Calculated properties

tetragonal Ti3Mn2Au (P4/mmm) | DFT (r2SCAN) | ε′(633 nm): -2.2 | ε2 at 633 nm: 14
Cu2TiIn (P63/mmc) | DFT (r2SCAN) | ε′(633 nm): 5.5 | ε2 at 633 nm: 19
orthorhombic La3Ru2Sn2 (Immm) | DFT (r2SCAN) | ε′(633 nm): 3.3 | ε2 at 633 nm: 15
Y2PtCu (Pmn21) | DFT (r2SCAN) | ε′(633 nm): -5.4 | ε2 at 633 nm: 12
hexagonal TiSnSe2 (P63/mmc) | DFT (r2SCAN) | ε′(633 nm): 1.8 | ε2 at 633 nm: 15
rhombohedral V2RuN (R3m) | DFT (r2SCAN) | ε′(633 nm): -7.6 | ε2 at 633 nm: 53
V2Pt (Fmmm) | DFT (r2SCAN) | ε′(633 nm): 6.6 | ε2 at 633 nm: 36
orthorhombic Zr6CoRh2 (Amm2) | DFT (r2SCAN) | ε′(633 nm): -2.6 | ε2 at 633 nm: 22
Ta4MoCr (P4/mmm) | DFT (r2SCAN) | ε′(633 nm): 2.5 | ε2 at 633 nm: 24
HoNi2Ge2 (I4/mmm) | DFT (r2SCAN) | ε2 at 633 nm: 9.7
orthorhombic Y2Pd4Al5 (Fmmm) | DFT (r2SCAN) | ε′(633 nm): -4.5 | ε2 at 633 nm: 16
tetragonal Pd6GaAs (P4/mmm) | DFT (r2SCAN) | ε′(633 nm): -3.3 | ε2 at 633 nm: 40
monoclinic MgBi2 (C2/m) | r²SCAN+rVV10 | ε′(633 nm): -6.8 | ε2 at 633 nm: 20
Ta4AlC3 (P63/mmc) | DFT (r2SCAN) | ε′(633 nm): -2.0 | ε2 at 633 nm: 19
orthorhombic Hf2AuB2 (Cmmm) | DFT (r2SCAN) | ε′(633 nm): 0.20 | ε2 at 633 nm: 9.9
Y6Ni2Pt (Immm) | DFT (r2SCAN) | ε′(633 nm): -2.5 | ε2 at 633 nm: 22
rhombohedral Hg4Te3S (R3m) | r²SCAN+rVV10 | ε′(633 nm): 12 | ε2 at 633 nm: 9.7
trigonal CaLaPd2P2 (P-3m1) | DFT (r2SCAN) | ε′(633 nm): 3.2 | ε2 at 633 nm: 9.8
rhombohedral SrPdGaSn (R3m) | DFT (r2SCAN) | ε′(633 nm): -5.4 | ε2 at 633 nm: 11
IrCu3Zn4 (Pmma) | DFT (r2SCAN) | ε′(633 nm): -12 | ε2 at 633 nm: 14
ScCu5In7 (Imm2) | DFT (r2SCAN) | ε′(633 nm): -12 | ε2 at 633 nm: 42
Ca2Pd6As2P3 (I4/mmm) | DFT (r2SCAN) | ε′(633 nm): 0.10 | ε2 at 633 nm: 12
orthorhombic Mg2RhAu5 (Pbam) | DFT (r2SCAN) | ε′(633 nm): -7.8 | ε2 at 633 nm: 23
tetragonal La4As3Se (I4/mmm) | r²SCAN+rVV10 | ε′(633 nm): 9.4 | ε2 at 633 nm: 6.2